Simulation summary

- cubic cobalt(II,III) oxide: r2SCANh Eg (r2SCANh) 2.64 eV, minimum direct gap minus fundamental gap from r2SCANh 0.06 eV